low-cristobalite AlPO4 (space group C2221), electrons by HSE06 + spin-orbit coupling -> largest ratio of power factor to scattering time at 300 K 3.1 ×10¹⁰ W/(m K² s), largest ratio of power factor to scattering time at 600 K 8.6 ×10¹⁰ W/(m K² s), largest ratio of power factor to scattering time at 900 K 16 ×10¹⁰ W/(m K² s)
HfFe4As2 (space group P42/mnm), 57Fe Mössbauer spectrum by r2SCAN meta-GGA -> chemical isomer shift of Fe relative to metallic α-iron 0.35 mm/s, ΔE_Q(Fe) 0.48 mm/s, principal EFG component V_zz at the Fe site 2.52 ×10²¹ V/m², EFG asymmetry parameter η at the Fe site 0.94, m_spin(Fe, atomic sphere) 2.59 μ_B
AlN (space group P42/mnm), at 12 GPa by r2SCAN meta-GGA (remark: doubtful: the pseudopotential, basis or grid may have caused an error) -> lowest zone-center optical phonon frequency (negative if imaginary) 120.0 1/cm
La₂SnS₅ (space group Pbam), hole-type charge carriers by HSE06 + spin-orbit coupling -> 300 K Seebeck coefficient when doped to 1e+18 carriers per cubic centimeter 513 uV/K, 300 K Seebeck coefficient when doped to 1e+19 carriers per cubic centimeter 317 uV/K, 300 K Seebeck coefficient when doped to 1e+20 carriers per cubic centimeter 138 uV/K, 300 K Seebeck coefficient when doped to 1e+21 carriers per cubic centimeter 44 uV/K